## Ti3Mo3PdAl [R3]
PET-MAD-S 1.6 (machine-learned potential) results
unit cell volume (hexagonal axes): 371.3 Å³
number of atoms in the cell: 24

## Fe₂Co₉Cu [P4/mmm, No. 123]
GGA-PBEsol results
unit cell volume: 127.2 Å³
number of atoms in the cell: 12
volume per atom: 10.60 Å³

## MnFe₅Ge₃ [P3̄1m, No. 162]
r²SCAN results
volume of the unit cell: 226.3 Å³
number of formula units Z: 2
volume per atom: 12.57 Å³

## CaCdPH [P6₃mc, No. 186]
SevenNet-l3i5 (machine-learned potential) results
volume of the conventional unit cell (8 atoms): 153.8 Å³